Simulation summary

* CuRhAl2 (space group P4/mmm, tetragonal): HISS (remark: doubtful: the cell and its end members may not have kept one structure) energy of mixing from RhAl and CuAl in the Pm-3m structure -19.11 meV/atom